Compound  Symmetry  System  Functional  Remark  Result
CrSn(PO4)2  P2_1/m  at 600 kelvin  r2SCAN+U  -  ω at 50% κ_ph accumulation (100 nm grains) 61 cm⁻¹; ω at 90% κ_ph accumulation (100 nm grains) 207 cm⁻¹
ScMn2Si2  I4/mmm  -  r2SCAN meta-GGA  -  partial DOS of Sc 3d states at E_F per eV and Sc atom 0.39; partial DOS of Mn 3d states at E_F per eV and Mn atom 0.57; partial DOS of Si 3p states at E_F per eV and Si atom 0.11
(-111)-oriented La8TaV7O32 surface  P1  -  r2SCAN meta-GGA  -  surface formation energy 0.57 J m-2
La3ZnAlS7  P63  Mg on Al's site, in the growth that favours it most  r2SCAN with HSE06 band edges  -  formation energy with the Fermi level at midgap 0.80 eV
Rh2P(100) (Fm-3m) on a ZrSi(010) (Cmcm) substrate  -  -  r2SCAN+rVV10  -  work of separation 6.21 J m-2; shortest interatomic distance across the interface 2.38 Å; work function difference (Rh2P minus ZrSi) 0.278 eV
Mg2Ga13  R-3m  -  r2SCAN meta-GGA  -  colour parameter L* 89; redness (a*) 0.00; b* value 0.00; C* (CIELAB color) 0.00
CdS  R3m  -  Stillinger-Weber (force field)  -  wavenumber of the lowest-lying optical phonon at the Brillouin zone centre (negative if imaginary) 53.90 cm⁻¹
C10H10Cl2N2  C2/c  -  r2SCAN+rVV10 shifted to the HSE06 gap  -  static refractive index n(0) 1.87; electronic dielectric constant 3.49; real part of the complex refractive index at 589 nm 1.95; long-wavelength refractive-index anisotropy 0.394; birefringence at a wavelength of 589 nm 0.446; Abbe number 10
(111)-oriented CsCl-type ThBi surface  -  outermost layer a half-occupied layer of Bi, subsurface Th  r2SCAN+rVV10  -  work function Φ 3.86 eV
C13H17NO3  P-1  -  r2SCAN+rVV10  -  B/G 2.24; longitudinal sound velocity 3.90 km/s; transverse acoustic velocity 2.06 km/s; Debye sound velocity v_D 2.30 km/s; θ_D 336 K; minimal lattice thermal conductivity (k_min) 1.1 W/m-K
SrLaAgS3  Cmcm  -  r2SCAN+rVV10  -  volume per atom 24.6 Å³/atom
Y10Ga3As3  P-62m  -  optB88-vdW  doubtful: it includes the strain energy of another functional's geometry  E_form -0.88 eV per atom